formula  symmetry  system  method  remark  result  experiment
Zn8IrNi2  C2/m  -  r2SCAN meta-GGA  -  states at Fermi level with spin-orbit coupling 0.27 per eV per atom; cohesive energy with spin-orbit coupling 2.68 eV/atom  -
Ga2B4AsSb5  Pmm2  -  DFT (PBEsol)  -  formation energy 0.29 eV per atom  -
C11H21NO7  P21  -  r2SCAN+rVV10  -  electrons per atom (filled shells, N 2p) 3.8; band centre from the valence band top (filled shells, N 2p) -5.13 eV  -
Cu2Ni15Sr2  R-3m  -  r2SCAN meta-GGA  -  calculated band gap 0.00 eV  -
In2La5Te2  Cmce  -  r2SCAN+rVV10  -  elastic constant (C44) 26.1 GPa; elastic constant (C55) 24.0 GPa; elastic constant (C66) 9.6 GPa  -
Rh6RuCr5  Immm  -  r2SCAN meta-GGA  -  states at the Fermi level 0.91 per eV per atom  -
CaZr2TeO8  Cmmm  Zr vacancy  r2SCAN with HSE06 band edges  -  unpaired electrons (charge +4) 0.00; unpaired electrons (charge +2) 0.00; unpaired electrons (charge +1) 1; unpaired electrons (charge 0) 0.00; unpaired electrons (charge -1) 1; unpaired electrons (charge -2) 0.00  -
Zr5Pb3Se  P63/mcm  (10-10) surface, ending in Pb over Zr  r2SCAN meta-GGA  -  outer atoms move out from slab middle (Pb) 0.14 Å  -
Bi3NaS5  P-1  -  r2SCAN+rVV10  -  density 5.74 g/cm³; energy above competing phases 26 meV/atom; cohesive energy 3.31 eV/atom  -
ZrSc4N5  Immm  -  r2SCAN meta-GGA  -  unscreened plasma energy of free electrons 4.23 eV; least unscreened plasma energy over polarisations 3.63 eV; lowest plasmon 1.61 eV; interband onset 0.46 eV; width of clear window above plasmon 0.89 eV; sunlight absorbed by an opaque piece 56 %  -
RuMo2Nb  Ama2  -  DFT (PBEsol)  -  bulk modulus 268 GPa  -
SnSrP  P4/nmm  Sn-119 Mossbauer data  r2SCAN+rVV10  -  isomer shift against CaSnO3 or SnO2 (Sn) 2.31 mm/s; quadrupole splitting (Sn) 1.63 mm/s; field gradient Vzz (Sn) -19.6 ×10²¹ V/m²; field gradient's asymmetry (Sn) 0.00  -
PbInSe2Br  P21/m  -  r2SCAN+rVV10  -  energy above hull 72 meV/atom; cohesive energy 3.25 eV/atom; density 6.09 g/cm³; formation energy with spin-orbit coupling -0.679 eV/atom  -
Sn2Ba3  P43212  -  r2SCAN meta-GGA  -  hole mass (in the ab plane) 2.1 m_e; hole mass (along c) 1.9 m_e  -
perovskite strontium ferrate(IV)  -  +3% (110) biaxial strain  r2SCAN meta-GGA  -  lowest optical phonon at the zone centre (negative if imaginary) 120.5 cm⁻¹  -
alpha-ditantalum carbide  P-3m1  -  r2SCAN meta-GGA  -  density 14.99 g/cm³; cohesive energy 8.54 eV/atom; states at Fermi level 0.21 per eV per atom  density 15.1 g/cm³ (298 K); Ta2C (hexagonal): cohesive energy 8.58 eV per atom (atomization energy from thermochemical data at 298 K)
Sn4ZnPt3La2  P-4m2  +1.5% (001) biaxial strain  r2SCAN meta-GGA  -  volume 23.0 Å³ per atom  -
BaGeF6 (barium fluorogermanate)  R-3  -  HSEsol+SOC  -  lowest optical phonon at the zone centre (negative if imaginary) 86.31 cm⁻¹  -
Nb4Pt5Ge5  I-4  -  r2SCAN meta-GGA  -  mean Bader charge (Nb) 1.54 e; mean Bader charge (Pt) -1.37 e; mean Bader charge (Ge) 0.14 e  -
Nb2LiO5  Cmcm  -  r2SCAN meta-GGA  -  plasma energy (a) 3.2 eV; plasma energy (b) 0.25 eV; plasma energy (c) 0.72 eV  -
Na2BF5  I41/amd  -  HSE06 hybrid DFT  -  calculated band gap 8.66 eV  -
stannite CZGSe  I-42m  p-type conduction  r2SCAN + spin-orbit coupling  The undoped crystal's own electrons and holes change the coefficient by 10 μV/K or more up to 10¹⁹ per cm³ at 300 K, up to 10²⁰ at 600 K and up to 10²⁰ at 900 K, and the second set's often at heavier doping and lower temperature too. Those values, of which some even have their sign reversed, hang on the gap, and on giving electrons and holes the same relaxation time. r2SCAN usually makes a gap too narrow. HSE06 gives these bands a gap of 0.73 eV  highest power factor over relaxation time (300 K) 12 ×10¹⁰ W/(m K² s); highest power factor over relaxation time (600 K) 41 ×10¹⁰ W/(m K² s); highest power factor over relaxation time (900 K) 72 ×10¹⁰ W/(m K² s)  -
AmNa2Cl6  P42/mnm  -  r2SCAN+rVV10  -  volume 27.3 Å³ per atom  -
Ni4ErP2  P42/mnm  -  r2SCAN meta-GGA  -  shear modulus 85.1 GPa; Young's modulus 222 GPa; Poisson ratio 0.30; density 8.77 g/cm³; hydrostatic bulk modulus 187 GPa; universal anisotropy index 0.20  -